Simulation summary

We ran HSE06 with r2SCAN's spin-orbit shift on a vertical Ca(OH)2/SnS heterostructure of monolayers and found that its theoretical band gap of SnS is 2.13 eV and its theoretical band gap of Ca(OH)2 is 5.13 eV.